According to PET-OMat-S (machine-learned potential), Na2Re2AsP (space group P4mm) has a unit-cell volume (6 atoms) of 114.2 Å³. According to DFT-LDA, TiWO5 (space group Amm2) has a volume of the unit cell of 177.1 Å³, a number of formula units Z of 2 and a volume per atom of 12.65 Å³. At the GGA-PBEsol level, Al2As2P3Sb3 (space group R3m, #160) shows a unit cell volume (hexagonal axes) of 793.2 Å³ and a number of atoms in the cell of 30. At the r²SCAN level, K2O12P4Sr (space group I-4, #82) shows a volume of the conventional unit cell of 562.4 Å³, a number of atoms in the cell of 38 and a volume per atom of 14.80 Å³. At the r²SCAN+rVV10 level, CuIn3Te5 (space group P1, #1) shows a volume of the conventional unit cell (9 atoms) of 297.5 Å³. At the r²SCAN+rVV10 level, Ca2Cl5Li (space group P-1, #2) shows a unit cell volume of 409.6 Å³ and a number of formula units Z of 2. According to r²SCAN, Lu(BF4)F2 (space group I-4) has a cell volume V of 205.9 Å³ and a number of atoms in the cell of 16. At the r²SCAN level, Hf4N3Si (space group P6_3/mmc, #194) shows a cell volume V of 210.9 Å³ and a number of formula units Z of 2. According to r²SCAN, GaNiSc2 (space group P4/mmm, #123) has a cell volume V (Z = 1) of 68.89 Å³. At the r²SCAN+D3(BJ) level, Br3ClH3I2Lu3 (space group Cm, #8) shows a cell volume V (Z = 2) of 537.8 Å³. At the r²SCAN level, O7Y2Zr2 (space group C2/m, #12) shows a volume of the unit cell (Z = 2) of 359.2 Å³. According to DFT-LDA, Cu2La (space group P6/mmm, #191) has a volume of the unit cell (3 atoms) of 57.33 Å³. At the revPBE+D3(BJ) level, cubic AlLaO3 shows a cell volume V (5 atoms) of 54.00 Å³. At the r²SCAN level, Ba2In3Sn (space group Cm) shows a volume of the unit cell (12 atoms) of 400.0 Å³. According to r²SCAN, I4TlY (space group P2_1/c, #14) has a unit-cell volume of 1092 Å³ and a number of atoms in the cell of 24. At the r²SCAN level, FeMn2Pt4Zr (space group I4/mmm, #139) shows a unit cell volume (16 atoms) of 245.0 Å³. At the PET-OMat-S (machine-learned potential) level, Mg5Ti3 (space group Pmmm, #47) shows a unit-cell volume (Z = 1) of 160.2 Å³ and a volume per atom of 20.02 Å³. According to r²SCAN, OSb2Ta7 (space group I4/mmm, #139) has a unit cell volume of 375.4 Å³ and a number of formula units Z of 2. According to r²SCAN+rVV10, CaTl2Pb2 (space group C2/m) has a cell volume (Z = 2) of 290.3 Å³. According to HSE, HfTiPd6Zn4 (space group I4/mmm) has a volume of the conventional unit cell of 360.3 Å³ and a number of formula units Z of 2. At the PET-MAD-S 1.6 (machine-learned potential) level, AgCuGeHgS4 (space group I-4, #82) shows a cell volume of 343.5 Å³, a number of formula units Z of 2 and a volume per atom of 21.47 Å³. At the SevenNet-0 (machine-learned potential) level, BiF4Rb (space group R-3m, #166) shows a cell volume V (hexagonal axes, 18 atoms) of 339.5 Å³. According to r²SCAN, LaYV2O8 (space group I-4m2) has a volume of the unit cell (24 atoms) of 342.3 Å³. According to r²SCAN, tetragonal ErO4P has a unit cell volume (24 atoms) of 278.9 Å³. At the r²SCAN+rVV10 level, Mo3SiTa2 (space group P6_3/mmc, #194) shows a conventional cell volume of 193.2 Å³ and a number of atoms in the cell of 12. According to r²SCAN, CsNi2Te2 (space group I4/mmm, #139) has a unit cell volume (10 atoms) of 270.6 Å³. At the r²SCAN level, InNb12Sn3 (space group Pmmm, #47) shows a cell volume of 298.7 Å³ and a number of formula units Z of 1. According to r²SCAN+rVV10, As7Rb3 (space group P2_1, #4) has a volume of the unit cell of 663.4 Å³ and a number of formula units Z of 2. At the r²SCAN+U level, Co2KO4 (space group I-4, #82) shows a unit cell volume (Z = 2) of 238.1 Å³. At the MACE-MPA-0 (machine-learned potential) level, Ga6IrSeTe (space group P-62m, #189) shows a unit cell volume of 360.5 Å³ and a number of atoms in the cell of 18. According to r²SCANh, GaO4V (space group P2/c, #13) has a cell volume V (Z = 2) of 114.2 Å³. According to r²SCAN+rVV10, Ca6RhTe2 (space group P-62m, #189) has a unit-cell volume (Z = 1) of 266.4 Å³.